Calculated properties

r2SCAN+rVV10 with HSE06 band edges predicts that a SiC(110) (F-43m)/tetragonal CaO2(001) stack has a valence-band edge of the film above that of the substrate of 0.64 eV and a conduction-band edge of the film above that of the substrate of -2.24 eV.
r2SCAN+rVV10 with HSE06 band edges gives a rhombohedral Ba2NF(10-14)/tetragonal BaCu2O2(001) stack a valence-band edge of the film above that of the substrate of 0.72 eV and a conduction-band edge of the film above that of the substrate of -0.03 eV.
r2SCAN+rVV10 with HSE06 band edges predicts that an orthorhombic Cu2ZnSiS4(010)/hexagonal CaIn2P2(0001) stack has a valence-band edge of the film above that of the substrate of -1.30 eV and a conduction-band edge of the film above that of the substrate of 0.254 eV.
r2SCAN+rVV10 with HSE06 band edges predicts that a tetragonal PbTiO3(100)/tetragonal BaMoO4(001) stack has a valence-band edge of the film above that of the substrate of 2.40 eV and a conduction-band edge of the film above that of the substrate of -0.264 eV.
r2SCAN+rVV10 with HSE06 band edges gives a NaCl-type KI(110)/hexagonal WSe2(0001) stack a valence-band edge of the film above that of the substrate of -0.917 eV and a conduction-band edge of the film above that of the substrate of 2.38 eV.
r2SCAN+rVV10 with dielectric-dependent hybrid r2SCAN band edges gives F-43m CuBr(110) on I-42d ZnSnP2(110) (remark: not checked against measurements) a valence-band edge of the film above that of the substrate of -0.47 eV and a conduction-band edge of the film above that of the substrate of 0.43 eV.
r2SCAN+rVV10 with HSE06 band edges gives a hexagonal BN(0001)/monoclinic CaGa4O7(20-1) stack a valence-band edge of the film above that of the substrate of 0.16 eV and a conduction-band edge of the film above that of the substrate of 1.20 eV.
r2SCAN+rVV10 with HSE06 band edges predicts that an orthorhombic Rb2P3(111)/cubic ZnTe(110) stack has a valence-band edge of the film above that of the substrate of 0.740 eV and a conduction-band edge of the film above that of the substrate of 0.0622 eV.